crystal  space group  functional  result
MnSi2  I4/mcm  DFT-PBE  volume of the conventional unit cell (Z = 4) 150.5 Å³; volume per atom 12.54 Å³
Cu₂LiAs  F4̄3m, cubic  DFT-PBEsol  volume of the conventional unit cell 203.0 Å³; number of atoms in the cell 16
MgH₂  Pnma, orthorhombic  PET-OMat-S (machine-learned potential)  volume of the conventional unit cell (12 atoms) 99.57 Å³
NaBeP  P-6m2  PET-OMAD-S (machine-learned potential)  volume of the conventional unit cell 51.45 Å³; number of atoms in the cell 3
PbHfSr₂O₆  P4/mmm, tetragonal  SevenNet-l3i5 (machine-learned potential)  volume of the conventional unit cell 149.2 Å³; number of formula units Z 1; volume per atom 14.92 Å³
Cu₂RbCsCl₆  P2/c, monoclinic  r²SCAN+rVV10  volume of the conventional unit cell 511.8 Å³; number of formula units Z 2
HfIn2Zn  I-4m2  OFR2  volume of the conventional unit cell 159.3 Å³; number of formula units Z 2
Fe₃Ba₂O₅  Immm, orthorhombic  DFT-r2SCAN  volume of the conventional unit cell (Z = 2) 283.2 Å³
Zn₂Au₃Pd₇  Fmmm, orthorhombic  DFT-r2SCAN  volume of the conventional unit cell 734.9 Å³; number of formula units Z 4; volume per atom 15.31 Å³
MoTe4Br  P-1  r²SCAN+rVV10  volume of the conventional unit cell 366.5 Å³; number of formula units Z 2
AuCaO₂  C2/m, monoclinic  DFT-r2SCAN  volume of the conventional unit cell 225.9 Å³; number of formula units Z 4
In₃Li  Pm3̄m, cubic  DFT-PBEsol  volume of the conventional unit cell (4 atoms) 89.66 Å³
PrPdInO4  I4mm  DFT-PBE  volume of the conventional unit cell (14 atoms) 186.5 Å³
NaIO₃  R3c, rhombohedral  DFT-r2SCAN  volume of the conventional unit cell (hexagonal axes, Z = 6) 467.9 Å³
ZrNi2Cu  I-4m2  DFT-PBEsol  volume of the conventional unit cell 104.2 Å³; number of atoms in the cell 8; volume per atom 13.03 Å³
ZrIr2Co  C2/m  DFT-PBEsol  volume of the conventional unit cell 114.9 Å³; number of formula units Z 2